DFT results

According to SevenNet-l3i5 (machine-learned potential), Ca2VTeO6 (C2/m) has a unit cell volume of 255.3 Å³ and a number of formula units Z of 2.
According to optB88-vdW, SbGa3P3As (Cm) has a unit cell volume of 374.7 Å³, a number of atoms in the cell of 16 and a volume per atom of 23.42 Å³.
According to r2SCAN, Ca3Ga2Si3O12 (Ia-3d) has a unit cell volume (Z = 8) of 1720 Å³ and a volume per atom of 10.75 Å³.
According to PBEsol, Pt2Ag (I4/mmm) has a unit cell volume (6 atoms) of 92.75 Å³ and a volume per atom of 15.46 Å³.
According to r2SCAN, SrMgF4 (Cmc21) has a unit cell volume (24 atoms) of 317.3 Å³.
At the PBE level, zinc telluride shows a unit cell volume (8 atoms) of 237.8 Å³ and a volume per atom of 29.72 Å³.
At the PET-OMat-S (machine-learned potential) level, Fe3RuZn2Ge2 (I4mm) shows a unit cell volume of 203.7 Å³ and a number of atoms in the cell of 16.
According to HSE06, palladium monogermanide (P4/nmm) has a unit cell volume (Z = 2) of 62.31 Å³ and a volume per atom of 15.58 Å³.
At the PBEsol level, Mg2YSbO6 (R3) shows a unit cell volume (hexagonal axes) of 350.2 Å³, a number of atoms in the cell of 30 and a volume per atom of 11.67 Å³.
According to WC, Ga5AlP4As2 (P3m1) has a unit cell volume of 259.0 Å³, a number of atoms in the cell of 12 and a volume per atom of 21.58 Å³.
According to r²SCAN+U, ScWO4 (Cmmm) has a unit cell volume (Z = 2) of 140.4 Å³.
According to PBE, L12 Ag3Au (Pm-3m) has a unit cell volume (Z = 1) of 71.82 Å³.
At the r2SCAN level, Li5CdCu4 (Cmmm) shows a unit cell volume (20 atoms) of 285.7 Å³ and a volume per atom of 14.28 Å³.
At the SevenNet-l3i5 (machine-learned potential) level, KBiNb2O6 (I-42m) shows a unit cell volume of 268.1 Å³ and a number of formula units Z of 2.
At the LDA level, LiMg2Ga (Fm-3m) shows a unit cell volume of 278.2 Å³ and a number of formula units Z of 4.
At the PBEsol level, lucabindiite (KAs4O6Cl) shows a unit cell volume (Z = 1) of 213.9 Å³.
According to PET-OMAD-S (machine-learned potential), TaSiAs (P4/nmm) has a unit cell volume of 95.05 Å³, a number of atoms in the cell of 6 and a volume per atom of 15.84 Å³.
At the PBEsol level, ordered AlAs0.4Sb0.6 (I-4m2) shows a unit cell volume (20 atoms) of 533.0 Å³.
At the LDA level, Zr5Zn (P4/mmm) shows a unit cell volume of 121.7 Å³ and a number of formula units Z of 1.
According to optB86b-vdW, Sr2IrZn (R3m) has a unit cell volume (hexagonal axes) of 379.6 Å³ and a number of atoms in the cell of 12.
According to PET-MAD-S 1.6 (machine-learned potential), Hg7S6Te (R-3m) has a unit cell volume (hexagonal axes, Z = 3) of 932.1 Å³ and a volume per atom of 22.19 Å³.
According to r²SCAN0, K4Na2AsSb (P-6m2) has a unit cell volume of 277.2 Å³ and a number of atoms in the cell of 8.
According to PBEsol, TaMoCN (R3m) has a unit cell volume (hexagonal axes) of 127.3 Å³ and a number of formula units Z of 3.
According to LDA, CrPdOSe (Pm) has a unit cell volume (Z = 1) of 53.97 Å³.